Ag6Cu (space group R-3m, #166), (11-20) facet, 7.1 Å film
functional: HISS
work function: 4.05 eV

Ho2Ir2Si (space group Immm, #71), (001) facet
functional: r2SCAN
work function: 2.50 eV

Lu2Ni3B6 (space group Cmmm, #65), (221) facet, top layer 2 B, then B
functional: r2SCAN
work function: 4.31 eV

Ru2AlSn (space group Fm-3m, #225), (100) facet, top layer 2 Ru, then AlSn
functional: r2SCAN
work function: 4.58 eV